Computed values

When CaAu2Sn3 (#12) is calculated with r2SCAN, the ħω_p (intraband, unscreened) is 4.46 eV, the minimum unscreened plasma energy over polarizations is 3.67 eV, the lowest plasmon energy ħω_pl is 12.18 eV, the −ε′/ε″ (633 nm) is 0.24, the solar absorptance of an opaque sample is 34 % and the visible light transmittance of a 10 nm film is 19 %.
We ran r2SCAN on Sr2Zn3In5 (P-4m2) and found that its ħω_p (intraband, unscreened) is 4.92 eV, its minimum unscreened plasma energy over polarizations is 3.98 eV, its lowest plasmon energy ħω_pl is 11.02 eV, its −ε′/ε″ (633 nm) is 0.28, its solar absorptance of an opaque sample is 36 % and its visible light transmittance of a 10 nm film is 18 %.
We ran r2SCAN on Y2ScGaN (#123) and found that its ħω_p (intraband, unscreened) is 3.13 eV, its minimum unscreened plasma energy over polarizations is 3.07 eV, its lowest plasmon energy ħω_pl is 0.67 eV, its interband transition threshold is 0.82 eV, its width Δ(ħω) of the transparency band above the plasmon is 0.16 eV and its solar absorptance of an opaque sample is 51 %.
We ran r2SCAN on Ba3Ru4Ga4 (#217) and found that its ħω_p (intraband, unscreened) is 1.22 eV, its lowest plasmon energy ħω_pl is 11.41 eV, its −ε′/ε″ (633 nm) is 0.27, its solar absorptance of an opaque sample is 43 %, its visible light transmittance of a 10 nm film is 40 % and its ⟨ε_2^inter⟩ (800–2500 nm) is 49.
When La5Zn2Sn5 (#12) is calculated with r2SCAN, the ħω_p (intraband, unscreened) is 1.90 eV, the minimum unscreened plasma energy over polarizations is 1.77 eV, the lowest plasmon energy ħω_pl is 12.74 eV, the solar absorptance of an opaque sample is 49 %, the visible light transmittance of a 10 nm film is 28 % and the hyperbolic spectral bandwidth Δ(ħω) is 0.00 eV.
When Mg3Ti2TaN6 (#12) is calculated with r2SCAN, the ħω_p (intraband, unscreened) is 3.50 eV, the minimum unscreened plasma energy over polarizations is 2.69 eV, the lowest plasmon energy ħω_pl is 1.29 eV, the width Δ(ħω) of the transparency band above the plasmon is 0.84 eV, the solar absorptance of an opaque sample is 66 % and the visible light transmittance of a 10 nm film is 69 %.
When Nb2Ru5B2Sb (P4/mbm) is calculated with r2SCAN, the ħω_p (intraband, unscreened) is 2.71 eV, the minimum unscreened plasma energy over polarizations is 1.17 eV, the lowest plasmon energy ħω_pl is 23.94 eV, the solar absorptance of an opaque sample is 45 %, the visible light transmittance of a 10 nm film is 14 % and the hyperbolic spectral bandwidth Δ(ħω) is 0.32 eV.
We ran r2SCAN on Mg8Ga3Ge2 (#65) and found that its ħω_p (intraband, unscreened) is 2.90 eV, its minimum unscreened plasma energy over polarizations is 1.51 eV, its lowest plasmon energy ħω_pl is 12.91 eV, its solar absorptance of an opaque sample is 42 %, its visible light transmittance of a 10 nm film is 14 % and its hyperbolic spectral bandwidth Δ(ħω) is 0.22 eV.
We ran r2SCAN on TaFe2Ni (#123) and found that its ħω_p (intraband, unscreened) is 4.16 eV, its minimum unscreened plasma energy over polarizations is 4.07 eV, its lowest plasmon energy ħω_pl is 16.68 eV, its solar absorptance of an opaque sample is 42 %, its visible light transmittance of a 10 nm film is 12 % and its hyperbolic spectral bandwidth Δ(ħω) is 0.00 eV.
We ran r2SCAN on Mn2CoNi (#123) and found that its ħω_p (intraband, unscreened) is 4.03 eV, its minimum unscreened plasma energy over polarizations is 3.92 eV, its lowest plasmon energy ħω_pl is 15.28 eV, its solar absorptance of an opaque sample is 46 %, its visible light transmittance of a 10 nm film is 26 % and its hyperbolic spectral bandwidth Δ(ħω) is 0.00 eV.
When CeB4 (#127) is calculated with r2SCAN, the ħω_p (intraband, unscreened) is 2.88 eV, the minimum unscreened plasma energy over polarizations is 2.51 eV, the lowest plasmon energy ħω_pl is 17.60 eV, the solar absorptance of an opaque sample is 49 %, the visible light transmittance of a 10 nm film is 18 % and the hyperbolic spectral bandwidth Δ(ħω) is 0.00 eV.
We ran r2SCAN on ScZrAu6 (#25) and found that its ħω_p (intraband, unscreened) is 4.14 eV, its minimum unscreened plasma energy over polarizations is 3.74 eV, its lowest plasmon energy ħω_pl is 11.52 eV, its solar absorptance of an opaque sample is 43 %, its visible light transmittance of a 10 nm film is 30 % and its hyperbolic spectral bandwidth Δ(ħω) is 0.00 eV.
We ran r2SCAN on La2IrCu (#38) and found that its ħω_p (intraband, unscreened) is 4.60 eV, its minimum unscreened plasma energy over polarizations is 3.94 eV, its lowest plasmon energy ħω_pl is 10.49 eV, its solar absorptance of an opaque sample is 43 %, its visible light transmittance of a 10 nm film is 24 % and its hyperbolic spectral bandwidth Δ(ħω) is 0.00 eV.
When CaTi2Ir3 (P4/mmm) is calculated with r2SCAN, the ħω_p (intraband, unscreened) is 3.83 eV, the minimum unscreened plasma energy over polarizations is 3.28 eV, the lowest plasmon energy ħω_pl is 11.92 eV, the solar absorptance of an opaque sample is 45 %, the visible light transmittance of a 10 nm film is 21 % and the hyperbolic spectral bandwidth Δ(ħω) is 0.00 eV.
When BaAu4Ge12 (#204) is calculated with r2SCAN, the ħω_p (intraband, unscreened) is 2.47 eV, the lowest plasmon energy ħω_pl is 14.82 eV, the solar absorptance of an opaque sample is 39 %, the visible light transmittance of a 10 nm film is 13 % and the ⟨ε_2^inter⟩ (800–2500 nm) is 44.
We ran r2SCAN on Zn2Ga3Sn (#63) and found that its ħω_p (intraband, unscreened) is 7.61 eV, its minimum unscreened plasma energy over polarizations is 7.26 eV, its lowest plasmon energy ħω_pl is 13.43 eV, its −ε′/ε″ (633 nm) is 2.0, its solar absorptance of an opaque sample is 12 % and its visible light transmittance of a 10 nm film is 10 %.